DFT results

## Ba4Se3 (space group R-3m)
r²SCAN+rVV10 results
interstitial electron count per f.u.: 0.51

## AuSCl (space group P-1)
r²SCAN+rVV10 results
effective mass of holes at 16° to the b-axis: 1.1 m0
hole eff. mass (21° from ab-plane normal): 3.5 m0
hole mass along an axis tilted 21° from [10−1]: 4.5 m0